Simulation summary

crystal & space group & theory & absorption cross section per particle volume (C$_{abs}$/V) for a small sphere immersed in water, 400 to 700 nm [μm²/μm³] & absorption cross section per particle volume (C$_{abs}$/V) for a small sphere immersed in water, 700 to 1350 nm [μm²/μm³] \\
\hline
Sc$_3$Te & P4/mmm, tetragonal & r2SCAN & 15 & 8.6 \\